According to r2SCAN+SOC, holes in Sr₂BiSbO₆ in No. 12 has a Seebeck coefficient at 900 K and a carrier concentration of 1e+18 cm⁻³ of 731 μV/K, a Seebeck coefficient at 900 K and a carrier concentration of 1e+19 cm⁻³ of 533 μV/K, a Seebeck coefficient at 900 K and a carrier concentration of 1e+20 cm⁻³ of 335 μV/K and a Seebeck coefficient at 900 K and a carrier concentration of 1e+21 cm⁻³ of 142 μV/K. At the r2SCAN+SOC level, holes in YCu₂ScO₂Se₂ in No. 99 (remark: The undoped crystal's own electrons and holes change the coefficient by 10 μV/K or more up to 10¹⁸ per cm³ at 900 K, and the second set's often at heavier doping and lower temperature too. Those values hang on the gap, and on giving electrons and holes the same relaxation time. r2SCAN usually makes a gap too narrow. HSE06 gives these bands a gap of 2.10 eV) shows a Seebeck coefficient at 900 K and a carrier concentration of 1e+18 cm⁻³ of 757 μV/K, a Seebeck coefficient at 900 K and a carrier concentration of 1e+19 cm⁻³ of 571 μV/K, a Seebeck coefficient at 900 K and a carrier concentration of 1e+20 cm⁻³ of 374 μV/K and a Seebeck coefficient at 900 K and a carrier concentration of 1e+21 cm⁻³ of 183 μV/K. According to r2SCAN+SOC, CB electrons in Cu₂CdSnTe₃S in No. 8 (remark: The undoped crystal's own electrons and holes change the coefficient by 10 μV/K or more up to 10¹⁸ per cm³ at 300 K, up to 10¹⁹ at 600 K and up to 10¹⁹ at 900 K, and the second set's often at heavier doping and lower temperature too. Those values hang on the gap, and on giving electrons and holes the same relaxation time. r2SCAN usually makes a gap too narrow. HSE06 gives these bands a gap of 0.62 eV) has a Seebeck coefficient at 900 K and a carrier concentration of 1e+18 cm⁻³ of -67 μV/K, a Seebeck coefficient at 900 K and a carrier concentration of 1e+19 cm⁻³ of -103 μV/K and a Seebeck coefficient at 900 K and a carrier concentration of 1e+20 cm⁻³ of -139 μV/K. At the HSE06+SOC level, holes in AgAl₃As₂Se₂ in No. 115 shows a Seebeck coefficient at 900 K and a carrier concentration of 1e+18 cm⁻³ of 734 μV/K, a Seebeck coefficient at 900 K and a carrier concentration of 1e+19 cm⁻³ of 536 μV/K, a Seebeck coefficient at 900 K and a carrier concentration of 1e+20 cm⁻³ of 340 μV/K and a Seebeck coefficient at 900 K and a carrier concentration of 1e+21 cm⁻³ of 155 μV/K. At the HSE06+SOC level, CB electrons in magnesium cadmium selenide MgCd₂Se₃ in No. 44 shows a Seebeck coefficient at 900 K and a carrier concentration of 1e+18 cm⁻³ of -401 μV/K, a Seebeck coefficient at 900 K and a carrier concentration of 1e+19 cm⁻³ of -212 μV/K and a Seebeck coefficient at 900 K and a carrier concentration of 1e+20 cm⁻³ of -74 μV/K. At the r2SCAN+SOC level, holes in matlockite-type BaClF in No. 129 shows a Seebeck coefficient at 900 K and a carrier concentration of 1e+18 cm⁻³ of 838 μV/K, a Seebeck coefficient at 900 K and a carrier concentration of 1e+19 cm⁻³ of 640 μV/K, a Seebeck coefficient at 900 K and a carrier concentration of 1e+20 cm⁻³ of 442 μV/K and a Seebeck coefficient at 900 K and a carrier concentration of 1e+21 cm⁻³ of 251 μV/K. According to HSE06+SOC, CB electrons in ZnIn₂Se₃S in No. 1 has a Seebeck coefficient at 900 K and a carrier concentration of 1e+18 cm⁻³ of -416 μV/K, a Seebeck coefficient at 900 K and a carrier concentration of 1e+19 cm⁻³ of -226 μV/K and a Seebeck coefficient at 900 K and a carrier concentration of 1e+20 cm⁻³ of -82 μV/K. At the HSE06+SOC level, holes in cubic CsSnCl₃ in No. 221 shows a Seebeck coefficient at 900 K and a carrier concentration of 1e+18 cm⁻³ of 346 μV/K and a Seebeck coefficient at 900 K and a carrier concentration of 1e+19 cm⁻³ of 169 μV/K. At the r2SCAN+SOC level, holes in lithium aluminum molybdenum oxide LiAlMo₂O₈ in No. 2 (remark: The holes are so heavy that they may hop rather than move in bands, which the calculation assumes) shows a Seebeck coefficient at 900 K and a carrier concentration of 1e+18 cm⁻³ of 888 μV/K, a Seebeck coefficient at 900 K and a carrier concentration of 1e+19 cm⁻³ of 690 μV/K, a Seebeck coefficient at 900 K and a carrier concentration of 1e+20 cm⁻³ of 492 μV/K and a Seebeck coefficient at 900 K and a carrier concentration of 1e+21 cm⁻³ of 293 μV/K. At the r2SCAN+SOC level, CB electrons in sodium aluminum phosphide Na₃AlP₂ in No. 72 shows a Seebeck coefficient at 900 K and a carrier concentration of 1e+18 cm⁻³ of -643 μV/K, a Seebeck coefficient at 900 K and a carrier concentration of 1e+19 cm⁻³ of -446 μV/K, a Seebeck coefficient at 900 K and a carrier concentration of 1e+20 cm⁻³ of -255 μV/K and a Seebeck coefficient at 900 K and a carrier concentration of 1e+21 cm⁻³ of -99 μV/K. At the HSE06+SOC level, holes in Na₆Ge₂S₇ in No. 15 (remark: The holes are so heavy that they may hop rather than move in bands, which the calculation assumes) shows a Seebeck coefficient at 900 K and a carrier concentration of 1e+18 cm⁻³ of 819 μV/K, a Seebeck coefficient at 900 K and a carrier concentration of 1e+19 cm⁻³ of 621 μV/K, a Seebeck coefficient at 900 K and a carrier concentration of 1e+20 cm⁻³ of 422 μV/K and a Seebeck coefficient at 900 K and a carrier concentration of 1e+21 cm⁻³ of 226 μV/K. According to r2SCAN+SOC, holes in Sb₈Te₉ in No. 166 (remark: The undoped crystal's own electrons and holes change the coefficient by 10 μV/K or more up to 10¹⁹ per cm³ at 300 K, up to 10²⁰ at 600 K and up to 10²⁰ at 900 K, and the second set's often at heavier doping and lower temperature too. Those values, of which some even have their sign reversed, hang on the overlap, and on giving electrons and holes the same relaxation time. r2SCAN can close a real gap. HSE06 gives these bands no gap) has a Seebeck coefficient at 900 K and a carrier concentration of 1e+20 cm⁻³ of 61 μV/K. According to HSE06+SOC, electrons in half-Heusler TiIrAs in F-43m has a Seebeck coefficient at 900 K and a carrier concentration of 1e+18 cm⁻³ of -681 μV/K, a Seebeck coefficient at 900 K and a carrier concentration of 1e+19 cm⁻³ of -487 μV/K, a Seebeck coefficient at 900 K and a carrier concentration of 1e+20 cm⁻³ of -318 μV/K and a Seebeck coefficient at 900 K and a carrier concentration of 1e+21 cm⁻³ of -190 μV/K. According to r2SCAN+SOC, holes in Sn5O2(PO4)2 in P-1 has a Seebeck coefficient at 900 K and a carrier concentration of 1e+18 cm⁻³ of 753 μV/K, a Seebeck coefficient at 900 K and a carrier concentration of 1e+19 cm⁻³ of 555 μV/K, a Seebeck coefficient at 900 K and a carrier concentration of 1e+20 cm⁻³ of 358 μV/K and a Seebeck coefficient at 900 K and a carrier concentration of 1e+21 cm⁻³ of 174 μV/K. At the r2SCAN+SOC level, CB electrons in C₂₀H₂₆O₁₆Zn₂ in No. 2 shows a Seebeck coefficient at 900 K and a carrier concentration of 1e+18 cm⁻³ of -703 μV/K, a Seebeck coefficient at 900 K and a carrier concentration of 1e+19 cm⁻³ of -504 μV/K, a Seebeck coefficient at 900 K and a carrier concentration of 1e+20 cm⁻³ of -304 μV/K and a Seebeck coefficient at 900 K and a carrier concentration of 1e+21 cm⁻³ of -84 μV/K. According to r2SCAN+SOC, electrons in BaZnTe2O7 in Ama2 has a Seebeck coefficient at 900 K and a carrier concentration of 1e+18 cm⁻³ of -691 μV/K, a Seebeck coefficient at 900 K and a carrier concentration of 1e+19 cm⁻³ of -493 μV/K, a Seebeck coefficient at 900 K and a carrier concentration of 1e+20 cm⁻³ of -294 μV/K and a Seebeck coefficient at 900 K and a carrier concentration of 1e+21 cm⁻³ of -92 μV/K. At the HSE06+SOC level, electrons in hexagonal WC in P-6m2 shows a Seebeck coefficient at 900 K and a carrier concentration of 1e+18 cm⁻³ of 14 μV/K, a Seebeck coefficient at 900 K and a carrier concentration of 1e+19 cm⁻³ of 14 μV/K, a Seebeck coefficient at 900 K and a carrier concentration of 1e+20 cm⁻³ of 12 μV/K and a Seebeck coefficient at 900 K and a carrier concentration of 1e+21 cm⁻³ of 0 μV/K. According to r2SCAN+SOC, holes in magnesium sulfide MgS₂ in No. 205 has a Seebeck coefficient at 900 K and a carrier concentration of 1e+18 cm⁻³ of 768 μV/K, a Seebeck coefficient at 900 K and a carrier concentration of 1e+19 cm⁻³ of 570 μV/K, a Seebeck coefficient at 900 K and a carrier concentration of 1e+20 cm⁻³ of 372 μV/K and a Seebeck coefficient at 900 K and a carrier concentration of 1e+21 cm⁻³ of 178 μV/K. According to r2SCAN+SOC, electrons in TlCl2 in I41/a has a Seebeck coefficient at 900 K and a carrier concentration of 1e+18 cm⁻³ of -742 μV/K, a Seebeck coefficient at 900 K and a carrier concentration of 1e+19 cm⁻³ of -543 μV/K, a Seebeck coefficient at 900 K and a carrier concentration of 1e+20 cm⁻³ of -345 μV/K and a Seebeck coefficient at 900 K and a carrier concentration of 1e+21 cm⁻³ of -144 μV/K. At the r2SCAN+SOC level, CB electrons in magnesium sulfide MgS in No. 160 shows a Seebeck coefficient at 900 K and a carrier concentration of 1e+18 cm⁻³ of -495 μV/K, a Seebeck coefficient at 900 K and a carrier concentration of 1e+19 cm⁻³ of -302 μV/K and a Seebeck coefficient at 900 K and a carrier concentration of 1e+20 cm⁻³ of -152 μV/K. At the r2SCAN+SOC level, CB electrons in InTiSbO₆ in No. 163 shows a Seebeck coefficient at 900 K and a carrier concentration of 1e+18 cm⁻³ of -802 μV/K, a Seebeck coefficient at 900 K and a carrier concentration of 1e+19 cm⁻³ of -604 μV/K, a Seebeck coefficient at 900 K and a carrier concentration of 1e+20 cm⁻³ of -407 μV/K and a Seebeck coefficient at 900 K and a carrier concentration of 1e+21 cm⁻³ of -218 μV/K. At the r2SCAN+SOC level, CB electrons in Ag₆SeSF₂ in No. 1 (remark: The undoped crystal's own electrons and holes change the coefficient by 10 μV/K or more up to 10¹⁸ per cm³ at 900 K, and the second set's often at heavier doping and lower temperature too. Those values hang on the gap, and on giving electrons and holes the same relaxation time. r2SCAN usually makes a gap too narrow. HSE06 gives these bands a gap of 1.28 eV) shows a Seebeck coefficient at 900 K and a carrier concentration of 1e+18 cm⁻³ of -317 μV/K, a Seebeck coefficient at 900 K and a carrier concentration of 1e+19 cm⁻³ of -346 μV/K and a Seebeck coefficient at 900 K and a carrier concentration of 1e+20 cm⁻³ of -179 μV/K. According to r2SCAN+SOC, holes in C₄H₁₄O₆P₂Sn in No. 14 (remark: The holes are so heavy that they may hop rather than move in bands, which the calculation assumes) has a Seebeck coefficient at 900 K and a carrier concentration of 1e+18 cm⁻³ of 778 μV/K, a Seebeck coefficient at 900 K and a carrier concentration of 1e+19 cm⁻³ of 580 μV/K, a Seebeck coefficient at 900 K and a carrier concentration of 1e+20 cm⁻³ of 381 μV/K and a Seebeck coefficient at 900 K and a carrier concentration of 1e+21 cm⁻³ of 179 μV/K. At the r2SCAN+SOC level, holes in Sc2GeS4 in Pnma shows a Seebeck coefficient at 900 K and a carrier concentration of 1e+18 cm⁻³ of 622 μV/K, a Seebeck coefficient at 900 K and a carrier concentration of 1e+19 cm⁻³ of 426 μV/K, a Seebeck coefficient at 900 K and a carrier concentration of 1e+20 cm⁻³ of 240 μV/K and a Seebeck coefficient at 900 K and a carrier concentration of 1e+21 cm⁻³ of 102 μV/K. According to HSE06+SOC, CB electrons in Bi₆TeO₁₂ in No. 148 has a Seebeck coefficient at 900 K and a carrier concentration of 1e+18 cm⁻³ of -717 μV/K, a Seebeck coefficient at 900 K and a carrier concentration of 1e+19 cm⁻³ of -518 μV/K, a Seebeck coefficient at 900 K and a carrier concentration of 1e+20 cm⁻³ of -320 μV/K and a Seebeck coefficient at 900 K and a carrier concentration of 1e+21 cm⁻³ of -122 μV/K. At the HSE06+SOC level, CB electrons in lutetium gallium oxide LuGaO₃ in No. 194 shows a Seebeck coefficient at 900 K and a carrier concentration of 1e+18 cm⁻³ of -501 μV/K, a Seebeck coefficient at 900 K and a carrier concentration of 1e+19 cm⁻³ of -306 μV/K and a Seebeck coefficient at 900 K and a carrier concentration of 1e+20 cm⁻³ of -134 μV/K. At the r2SCAN+SOC level, holes in Ag9BS6 in P1 (remark: The undoped crystal's own electrons and holes change the coefficient by 10 μV/K or more up to 10¹⁸ per cm³ at 600 K and up to 10¹⁹ at 900 K, and the second set's often at heavier doping and lower temperature too. Those values, of which some even have their sign reversed, hang on the gap, and on giving electrons and holes the same relaxation time. r2SCAN usually makes a gap too narrow. HSE06 gives these bands a gap of 1.17 eV) shows a Seebeck coefficient at 900 K and a carrier concentration of 1e+18 cm⁻³ of -274 μV/K, a Seebeck coefficient at 900 K and a carrier concentration of 1e+19 cm⁻³ of 263 μV/K, a Seebeck coefficient at 900 K and a carrier concentration of 1e+20 cm⁻³ of 374 μV/K and a Seebeck coefficient at 900 K and a carrier concentration of 1e+21 cm⁻³ of 187 μV/K. According to HSE06+SOC, holes in magnesium zinc sulfide MgZnS₂ in No. 115 has a Seebeck coefficient at 900 K and a carrier concentration of 1e+18 cm⁻³ of 785 μV/K, a Seebeck coefficient at 900 K and a carrier concentration of 1e+19 cm⁻³ of 587 μV/K, a Seebeck coefficient at 900 K and a carrier concentration of 1e+20 cm⁻³ of 390 μV/K and a Seebeck coefficient at 900 K and a carrier concentration of 1e+21 cm⁻³ of 201 μV/K. According to r2SCAN+SOC, holes in rubidium molybdenum selenide RbMo₃Se₃ in No. 176 (remark: The undoped crystal's own electrons and holes change the coefficient by 10 μV/K or more up to 10²⁰ per cm³ at 300 K, up to 10²⁰ at 600 K and up to 10²⁰ at 900 K, and the second set's often at heavier doping and lower temperature too. Those values, of which some even have their sign reversed, hang on the gap, and on giving electrons and holes the same relaxation time. r2SCAN can close a real gap. HSE06 gives these bands no gap) has a Seebeck coefficient at 900 K and a carrier concentration of 1e+18 cm⁻³ of -7 μV/K, a Seebeck coefficient at 900 K and a carrier concentration of 1e+19 cm⁻³ of -7 μV/K and a Seebeck coefficient at 900 K and a carrier concentration of 1e+20 cm⁻³ of -9 μV/K. At the r2SCAN+SOC level, CB electrons in strontium calcium bismuth sulfide Sr₂Ca₂Bi₂S in No. 139 (remark: The undoped crystal's own electrons and holes change the coefficient by 10 μV/K or more up to 10¹⁸ per cm³ at 900 K, and the second set's often at heavier doping and lower temperature too. Those values hang on the gap, and on giving electrons and holes the same relaxation time. r2SCAN usually makes a gap too narrow) shows a Seebeck coefficient at 900 K and a carrier concentration of 1e+18 cm⁻³ of -324 μV/K, a Seebeck coefficient at 900 K and a carrier concentration of 1e+19 cm⁻³ of -357 μV/K, a Seebeck coefficient at 900 K and a carrier concentration of 1e+20 cm⁻³ of -199 μV/K and a Seebeck coefficient at 900 K and a carrier concentration of 1e+21 cm⁻³ of -101 μV/K. According to r2SCAN+SOC, electrons in B8O in Cm has a Seebeck coefficient at 900 K and a carrier concentration of 1e+18 cm⁻³ of -732 μV/K, a Seebeck coefficient at 900 K and a carrier concentration of 1e+19 cm⁻³ of -534 μV/K, a Seebeck coefficient at 900 K and a carrier concentration of 1e+20 cm⁻³ of -337 μV/K and a Seebeck coefficient at 900 K and a carrier concentration of 1e+21 cm⁻³ of -149 μV/K. At the HSE06+SOC level, holes in SrBiCuSe3 in P21/m shows a Seebeck coefficient at 900 K and a carrier concentration of 1e+18 cm⁻³ of 133 μV/K, a Seebeck coefficient at 900 K and a carrier concentration of 1e+19 cm⁻³ of 468 μV/K, a Seebeck coefficient at 900 K and a carrier concentration of 1e+20 cm⁻³ of 284 μV/K and a Seebeck coefficient at 900 K and a carrier concentration of 1e+21 cm⁻³ of 85 μV/K.